HSE06 hybrid DFT predicts that Lu2GeO (P4/nmm) has a unit cell volume of 152.1 Å³, a number of atoms in the cell of 8 and a volume per atom of 19.01 Å³.

MACE-MPA-0 (machine-learned potential) predicts that Y6Sb5Se (C2/m) has a volume of the conventional unit cell (24 atoms) of 700.2 Å³.

PET-OMAD-S (machine-learned potential) gives ZrTaC2 (P4/mmm) a unit-cell volume of 46.82 Å³ and a number of atoms in the cell of 4.

HSE06 hybrid DFT gives SrCaMg4Zn2Sn2 (Amm2) a unit cell volume of 510.3 Å³, a number of formula units Z of 2 and a volume per atom of 25.52 Å³.

BLYP gives monoclinic ordered Cs0.5K0.5LiCdO2 (Cm) a unit cell volume of 360.5 Å³ and a number of atoms in the cell of 20.

DFT (PBEsol) gives tetragonal Ba1 P2 Rh2 (I4/mmm) a unit cell volume (10 atoms) of 193.1 Å³ and a volume per atom of 19.31 Å³.

r2SCAN meta-GGA predicts that Ba2PbCeO6 (P21/c) has a volume of the conventional unit cell (20 atoms) of 329.0 Å³.

DFT (PBEsol) gives rhombohedral Cu1 Li3 Ru2 Si2 (R-3m) a unit cell volume (hexagonal axes, Z = 3) of 301.7 Å³.